At the r²SCAN level, ordered Sn<sub>0.5</sub>Si<sub>0.5</sub>O<sub>2</sub> (Cmmm) shows a m<sub>h</sub>* along the heaviest direction of 1.68 mₑ, a splitting between the top two valence bands at the VBM of 0.89 eV, a smallest splitting between the lowest and next conduction bands near the conduction band minimum of 3.69 eV and a smallest energy separation to the next band among states near the valence band maximum of 0.68 eV. At the a calculation of effective masses (r2SCAN on HSE06's structure, without spin-orbit coupling) level, YCuAsI (P-3m1) shows a m<sub>h</sub>* along the heaviest direction of 5.49 mₑ, a splitting between the top two valence bands at the VBM of 0.00 eV, a smallest splitting between the lowest and next conduction bands near the conduction band minimum of 0.55 eV, a smallest energy separation to the next band among states near the valence band maximum of 0.00 eV and an average effective mass of the heavier carrier (r2SCAN) of 1.72 mₑ. According to r²SCAN, LiCa<sub>3</sub>Ag<sub>2</sub>P<sub>3</sub> (Amm2) has a m<sub>h</sub>* along the heaviest direction of 0.67 mₑ, a splitting between the top two valence bands at the VBM of 0.52 eV, a smallest splitting between the lowest and next conduction bands near the conduction band minimum of 0.68 eV, a smallest energy separation to the next band among states near the valence band maximum of 0.43 eV and a mean effective mass m* of the heavier charge carrier of 0.27 mₑ. According to r²SCAN, La<sub>2</sub>SnS<sub>5</sub> (Pbam) has a m<sub>h</sub>* along the heaviest direction of 1.90 mₑ, a splitting between the top two valence bands at the VBM of 0.29 eV, a smallest splitting between the lowest and next conduction bands near the conduction band minimum of 0.83 eV, a smallest energy separation to the next band among states near the valence band maximum of 0.11 eV and a m*<sub>max</sub> (electrons and holes, all directions) of 1.90 mₑ. At the r2SCAN+rVV10 level, Mg<sub>2</sub>Sb (P-3m1) shows a m<sub>h</sub>* along the heaviest direction of 1.34 mₑ, a splitting between the top two valence bands at the VBM of 1.34 eV, a smallest splitting between the lowest and next conduction bands near the conduction band minimum of 0.50 eV and a smallest direct gap between the top two valence bands near the band edge of 1.24 eV. According to r²SCAN, SrMg<sub>2</sub>Sb<sub>2</sub> (P-3m1) has a m<sub>h</sub>* along the heaviest direction of 0.52 mₑ, a splitting between the top two valence bands at the VBM of 0.00 eV, a smallest splitting between the lowest and next conduction bands near the conduction band minimum of 1.12 eV, a smallest energy separation to the next band among states near the valence band maximum of 0.00 eV, a magnitude of the exchange splitting of the conduction band edge of 0.00 eV and an energy separation between the VBM and the opposite-spin valence band edge of 0.00 eV. According to r2SCAN+rVV10, CdI2-type silicon disulfide (P-3m1) has a m<sub>h</sub>* along the heaviest direction of 4.40 mₑ, a splitting between the top two valence bands at the VBM of 0.22 eV, a smallest splitting between the lowest and next conduction bands near the conduction band minimum of 3.51 eV and a smallest energy separation to the next band among states near the valence band maximum of 0.10 eV. At the r²SCAN level, tritin tetroxide (C2/m) shows a m<sub>h</sub>* along the heaviest direction of 1.66 mₑ, a splitting between the top two valence bands at the VBM of 2.03 eV, a smallest splitting between the lowest and next conduction bands near the conduction band minimum of 0.45 eV, a smallest energy separation to the next band among states near the valence band maximum of 1.67 eV, a r2SCAN-calculated electron mass m*<sub>e</sub> in the lightest direction of the layer plane of 0.35 mₑ and a ratio of maximum to minimum in-plane electron effective mass in r2SCAN of 1.4. According to r2SCAN+rVV10, Bi<sub>2</sub>Mg<sub>2</sub>Te<sub>5</sub> (P-3m1) has a m<sub>h</sub>* along the heaviest direction of 0.55 mₑ, a valence-band DOS effective mass of 0.48 mₑ, a splitting between the top two valence bands at the VBM of 0.64 eV and a smallest energy separation to the next band among states near the valence band maximum of 0.48 eV. According to r²SCAN, SrCu<sub>2</sub>O<sub>2</sub> (I4<sub>1</sub>/amd) has a m<sub>h</sub>* along the heaviest direction of 5.21 mₑ, a splitting between the top two valence bands at the VBM of 0.00 eV, a min[E<sub>CB2</sub>(k) − E<sub>CB1</sub>(k)] for k near the CBM of 0.00 eV and a smallest energy separation to the next band among states near the valence band maximum of 0.00 eV. At the r²SCAN level, InSnF3 (R-3) shows a m<sub>h</sub>* along the heaviest direction of 7.59 mₑ, a splitting between the top two valence bands at the VBM of 0.54 eV, a smallest splitting between the lowest and next conduction bands near the conduction band minimum of 0.70 eV, a smallest energy separation to the next band among states near the valence band maximum of 0.36 eV, a magnitude of the exchange splitting of the conduction band edge of 0.00 eV and an energy separation between the VBM and the opposite-spin valence band edge of 0.00 eV. According to r2SCAN+rVV10, silver zinc tin sulfide (I-4) has a m<sub>h</sub>* along the heaviest direction of 1.02 mₑ, a splitting between the top two valence bands at the VBM of 0.22 eV, a smallest splitting between the lowest and next conduction bands near the conduction band minimum of 1.84 eV, a smallest energy separation to the next band among states near the valence band maximum of 0.15 eV and a mean effective mass m* of the heavier charge carrier of 0.76 mₑ. According to r2SCAN+rVV10, GaSiS (R-3m) has a m<sub>h</sub>* along the heaviest direction of 0.93 mₑ, a splitting between the top two valence bands at the VBM of 0.06 eV, a smallest splitting between the lowest and next conduction bands near the conduction band minimum of 0.99 eV, a smallest energy separation to the next band among states near the valence band maximum of 0.00 eV and an average in-plane m<sub>e</sub>* of 0.20 mₑ. According to r2SCAN+rVV10, CuSi<sub>2</sub>P<sub>3</sub> (Cmc2<sub>1</sub>) has a m<sub>h</sub>* along the heaviest direction of 1.42 mₑ, a splitting between the top two valence bands at the VBM of 0.03 eV, a smallest splitting between the lowest and next conduction bands near the conduction band minimum of 0.00 eV, a smallest energy separation to the next band among states near the valence band maximum of 0.00 eV, a mean effective mass m* of the heavier charge carrier of 0.68 mₑ and an electron vs. hole anisotropy contrast of 3.1. According to r²SCAN, cation-ordered wurtzite Zn<sub>3</sub>WN<sub>4</sub> has a m<sub>h</sub>* along the heaviest direction of 1.76 mₑ, a splitting between the top two valence bands at the VBM of 0.52 eV, a smallest splitting between the lowest and next conduction bands near the conduction band minimum of 0.00 eV and a smallest energy separation to the next band among states near the valence band maximum of 0.42 eV. According to r2SCAN+rVV10, Cd2As3I (C2/c) has a m<sub>h</sub>* along the heaviest direction of 1.04 mₑ, a splitting between the top two valence bands at the VBM of 0.67 eV, a smallest splitting between the lowest and next conduction bands near the conduction band minimum of 0.85 eV, a smallest energy separation to the next band among states near the valence band maximum of 0.44 eV and a mean effective mass m* of the heavier charge carrier of 0.66 mₑ. At the r²SCAN level, K<sub>2</sub>MgSnS<sub>4</sub> (P2/m) shows a m<sub>h</sub>* along the heaviest direction of 8.63 mₑ, a splitting between the top two valence bands at the VBM of 0.30 eV, a min[E<sub>CB2</sub>(k) − E<sub>CB1</sub>(k)] for k near the CBM of 2.57 eV, a smallest energy separation to the next band among states near the valence band maximum of 0.09 eV, a magnitude of the exchange splitting of the conduction band edge of 0.00 eV and an energy separation between the VBM and the opposite-spin valence band edge of 0.00 eV. According to r2SCAN+rVV10, CsHg<sub>2</sub>I<sub>5</sub> (I4/mcm) has a m<sub>h</sub>* along the heaviest direction of 7.42 mₑ, a splitting between the top two valence bands at the VBM of 0.00 eV, a smallest splitting between the lowest and next conduction bands near the conduction band minimum of 0.81 eV and a smallest energy separation to the next band among states near the valence band maximum of 0.00 eV. At the r2SCAN+rVV10 level, NaMnBi (Cmcm) shows a m<sub>h</sub>* along the heaviest direction of 1.99 mₑ, a splitting between the top two valence bands at the VBM of 0.36 eV, a smallest splitting between the lowest and next conduction bands near the conduction band minimum of 0.03 eV and a smallest energy separation to the next band among states near the valence band maximum of 0.07 eV. At the r²SCAN level, bismuth iron chromium oxide (R3) shows a m<sub>h</sub>* along the heaviest direction of 5.40 mₑ, a splitting between the top two valence bands at the VBM of 0.36 eV, a smallest splitting between the lowest and next conduction bands near the conduction band minimum of 0.00 eV and a smallest energy separation to the next band among states near the valence band maximum of 0.04 eV. At the r²SCAN level, Li<sub>4</sub>FeSb<sub>2</sub> (P4<sub>2</sub>22) shows a m<sub>h</sub>* along the heaviest direction of 1.07 mₑ, a splitting between the top two valence bands at the VBM of 0.50 eV, a smallest splitting between the lowest and next conduction bands near the conduction band minimum of 0.08 eV, a smallest energy separation to the next band among states near the valence band maximum of 0.39 eV, a magnitude of the exchange splitting of the conduction band edge of 0.00 eV and an energy separation between the VBM and the opposite-spin valence band edge of 0.00 eV. As measured, PbS (Fm-3m) has a hole mass of 0.1 m_e. At the r2SCAN+rVV10 level, lead sulphide (Cmcm) shows a m<sub>h</sub>* along the heaviest direction of 1.87 mₑ, a splitting between the top two valence bands at the VBM of 0.77 eV, a smallest splitting between the lowest and next conduction bands near the conduction band minimum of 2.00 eV and a smallest energy separation to the next band among states near the valence band maximum of 0.54 eV. At the r2SCAN+rVV10 level, CuTe<sub>2</sub>I (P2<sub>1</sub>/c) shows a m<sub>h</sub>* along the heaviest direction of 2.13 mₑ, a splitting between the top two valence bands at the VBM of 0.26 eV, a smallest splitting between the lowest and next conduction bands near the conduction band minimum of 0.00 eV, a smallest energy separation to the next band among states near the valence band maximum of 0.00 eV and an average in-plane m<sub>e</sub>* of 1.19 mₑ. At the r2SCAN+rVV10 level, BiCuHgS<sub>3</sub> (Pc) shows a m<sub>h</sub>* along the heaviest direction of 2.36 mₑ, a valence-band DOS effective mass of 2.04 mₑ, a splitting between the top two valence bands at the VBM of 0.11 eV and a smallest energy separation to the next band among states near the valence band maximum of 0.03 eV.